Computed values

compound & symmetry & case & method & remark & result \\
\hline
W2MoSe2S4 & P3m1 & - & r2SCAN and r2SCAN+rVV10 & signs depend on the cell's orientation & ions' part of the Pockels coefficient (r33) 0.00 pm/V; ions' part of the Pockels coefficient (r51) -0.04 pm/V; ions' part of the Pockels coefficient (r13) 0.00 pm/V; ions' part of the Pockels coefficient (r22) 0.04 pm/V \\
MnLiCsI$_4$ & P2$_1$/m, no. 11 & - & r2SCAN+U+rVV10 & - & mean Bader charge (Cs) 0.84 e; mean Bader charge (Li) 0.91 e; mean Bader charge (Mn) 1.15 e; mean Bader charge (I) -0.72 e \\
lead titanate & C2/m, no. 12 & - & r2SCAN+rVV10 & - & calculated least direct gap 2.96 eV; calculated band gap with spin-orbit coupling 2.54 eV \\
barium zinc fluoride & Cmc2$_1$, no. 36 & - & r²SCAN & - & energy above hull 2 meV/atom; cohesive energy 4.58 eV/atom; density 5.21 g/cm³ \\
ZnCa$_5$O$_6$ & C2/m, no. 12 & Ca$_{i}$ & HSE & further charges may be stable & transition level above valence band (+2/+1) 4.46 eV; transition level below conduction band (+2/+1) 0.69 eV \\
Tl$_2$U$_3$O$_{14}$Te$_2$ & P$\bar{1}$, no. 2 & - & r²SCAN & - & electrons per atom (filled shells, Tl 6s) 1.9; band centre from the valence band top (filled shells, Tl 6s) -2.35 eV; electrons per atom (filled shells, Tl 6p) 0.4; band centre from the valence band top (filled shells, Tl 6p) -2.69 eV; electrons per atom (filled shells, U 6d) 1.7; band centre from the valence band top (filled shells, U 6d) -3.45 eV \\
a-SiO$_2$ with a Pt$_3$Nb overlayer & - & - & r2SCAN with HSE06 band edges & a learned potential made the glass; doubtful & hole barrier 4.505 eV \\
SnSrTeO$_6$ & P312, no. 149 & v$_{Sn}$, defect formation energy minimized over growth conditions & r2SCAN with HSE06 band edges & - & formation energy with Fermi level at valence band top (charge +1) 5.23 eV; formation energy with Fermi level at valence band top (charge 0) 6.95 eV; formation energy with Fermi level at valence band top (charge -1) 9.57 eV; formation energy with Fermi level at valence band top (charge -2) 12.62 eV; formation energy with Fermi level at valence band top (charge -3) 15.81 eV; formation energy with Fermi level at valence band top (charge -4) 20.34 eV \\
CaMg14NiO16 & Pmmm & - & r2SCAN+U & - & rms displacement along one axis at 298 K (Ca) 0.056 Å; rms displacement along one axis at 298 K (Mg) 0.065 Å; rms displacement along one axis at 298 K (Ni) 0.059 Å; rms displacement along one axis at 298 K (O) 0.065 Å \\
InNi$_4$Zr(100) surface & F$\bar{4}$3m, no. 216 & - & r²SCAN & on (100), with the saddle 0.46 eV below the gas & barrier to splitting gaseous NH3 in r2SCAN 0.00 eV \\
PdPo7O16 & P1 & - & Boltzmann equation in r2SCAN & - & share of the lattice thermal conductivity that is tunnelling between modes at 300 K by the Boltzmann equation in r2SCAN 40.38 %; ratio of the best direction's lattice thermal conductivity to the worst's at 300 K by the Boltzmann equation in r2SCAN 1.36; lattice thermal conductivity in its worst direction at 300 K by the Boltzmann equation in r2SCAN 1.42 W/(m K); mean width of the phonons, as a share of their frequency, in r2SCAN at 300 K 4.2 %; mean lattice thermal conductivity in r2SCAN at 300 K 1.65 W/(m K) \\
Hf2S3Se & Pm & - & vdW-DF3-opt1 & - & volume 22.6 Å³/atom \\
MnAuS$_2$ & C2/c, no. 15 & - & GGA-PBEsol & - & volume 16.4 Å³/atom \\
HfSn15H64 & P1 & (10-2) surface & r2SCAN+rVV10 & - & surface energy 0.08 J/m2 \\
tetragonal holmium pyrogermanate & - & - & r²SCAN & - & electron Frohlich coupling 1.95; electron polaron binding 124 meV; electron polaron mass 0.64 m_e; mean longitudinal polar phonon 62 meV \\
Sr5P4 & Cmce & - & r2SCAN+rVV10 & - & mean electron effective mass 1.20 m_e \\